Simulation summary

We ran HSE on SrMgYWO₆ [Cm, monoclinic] and found that its volume of the conventional unit cell (20 atoms) is 256.0 Å³ and its volume per atom is 12.80 Å³.
When PtIrO₄ [Cmmm, orthorhombic] is calculated with r²SCAN, the volume of the conventional unit cell is 129.6 Å³ and the number of formula units Z is 2.
When MnCoAl [I4mm] is calculated with r²SCAN, the volume of the conventional unit cell (Z = 2) is 77.28 Å³.
When Mn₂FeNi₃ [P4/mmm, tetragonal] is calculated with MEAM (force field), the volume of the conventional unit cell (Z = 1) is 69.76 Å³.
When Sc₂Pd₃Sn₂ [R3m, rhombohedral] is calculated with OFR2, the volume of the conventional unit cell (hexagonal axes) is 396.4 Å³, the number of atoms in the cell is 21 and the volume per atom is 18.88 Å³.
We ran r²SCAN on FrLiMgI₄ [P4/nbm, tetragonal] and found that its volume of the conventional unit cell is 653.7 Å³ and its number of atoms in the cell is 14.
We ran rVV10 on Cu2Se3 [R-3m] and found that its volume of the conventional unit cell (hexagonal axes, 15 atoms) is 282.3 Å³.
When In2Ga5P3Sb4 [R3m] is calculated with GGA-PBEsol, the volume of the conventional unit cell (hexagonal axes) is 1107 Å³ and the number of atoms in the cell is 42.
When Na₂PdP₂O₇ [P1̄, triclinic] is calculated with r2SCAN+rVV10, the volume of the conventional unit cell is 167.6 Å³, the number of formula units Z is 1 and the volume per atom is 13.97 Å³.
When MnIn₂SnO₆ [R3, rhombohedral] is calculated with PET-OMat-S (machine-learned potential), the volume of the conventional unit cell (hexagonal axes, 30 atoms) is 386.9 Å³.
When SrCo₂ZrO₆ [P4/mmm, tetragonal] is calculated with SevenNet-0 (machine-learned potential), the volume of the conventional unit cell is 107.4 Å³ and the number of formula units Z is 1.
When GeO [P4/nmm, tetragonal] is calculated with r2SCAN+rVV10, the volume of the conventional unit cell (Z = 2) is 54.37 Å³.
We ran GGA-PBEsol on face-centered cubic Pd and found that its volume of the conventional unit cell (4 atoms) is 58.40 Å³.
We ran r²SCAN on La₂Fe₂Ni₁₅ [R3̄m, rhombohedral] and found that its volume of the conventional unit cell (hexagonal axes, Z = 3) is 735.9 Å³.
We ran MACE-MPA-0 (machine-learned potential) on Ta₃Ir₆CuAu₂ [Immm, orthorhombic] and found that its volume of the conventional unit cell is 368.9 Å³ and its number of formula units Z is 2.
We ran r²SCAN on LiCaAlF6 [P-31c] and found that its volume of the conventional unit cell is 207.9 Å³ and its number of atoms in the cell is 18.